When monoclinic Na2Mo3Te3O16 [C2] is calculated with DFT (r2SCAN), the energy difference ΔE (non-polar reference minus polar structure) is 523 meV atom⁻¹.